Calculated properties

[hybrid DFT (HSE06)] SrBa₄Te₅ (R3̄m), neutral F at an interstitial site, 30 atoms per supercell: calculated gap between filled and empty levels = 0.000 eV
[LC-ωPBE] CuAsO₄ (C2/c), N at the O position (site 2 of 2), 12.5% N substitution: calculated gap between filled and empty levels = 7.620 eV, net spin moment of the cell = 1 μB, largest spin moment on one atom = 0.806 μB
[hybrid DFT (HSE06)] AgGe₂As₃ (Cc), Se at the As position (site 1 of 3), on 1 of 18 sublattice sites: calculated gap between filled and empty levels = 0.000 eV
[hybrid DFT (HSE06)] RbKPdBr4 (Pmmm), neutral Pd vacancy, 28-atom cell: calculated gap between filled and empty levels = 1.775 eV, net spin moment of the cell = 2 μB, largest spin moment on one atom = 0.436 μB
[DFT-PBEsol] NiScLaS₃ (P2₁/m), P at the S position (4-fold site), on 1 of 12 sublattice sites: calculated gap between filled and empty levels = 0.000 eV
[DFT-PBEsol] Sn3GeS3Se5 (Pm), Ga substituting for Sn (next to 2 S and 4 Se), 1 in 6: calculated gap between filled and empty levels = 0.000 eV
[AM05] PdAg₂O₂ (Immm): calculated gap between filled and empty levels = 0.000 eV
[DFT (r2SCAN)] Al₃Ga₂In₂N₇ (R3m), neutral Al vacancy (site 1 of 3), 42 atoms per supercell: calculated gap between filled and empty levels = 0.129 eV
[DD-r2SCANH] CdBa₂Se₂F₂ (P4̄m2), neutral Ba vacancy, 28 atoms per supercell: calculated gap between filled and empty levels = 0.000 eV
[hybrid DFT (HSE06)] Al₃Ga₅P₈ (Pm), Sn at the P position (site 1 of 8), on 1 of 16 sublattice sites: calculated gap between filled and empty levels = 0.000 eV
[DFT-PBEsol] chalcopyrite CdGeAs₂, Mn at the Cd position, on 1 of 8 sublattice sites: calculated gap between filled and empty levels = 0.000 eV
[DFT-PBEsol] UNi5 (F-43m), neutral H interstitial, 24-atom cell: calculated gap between filled and empty levels = 0.000 eV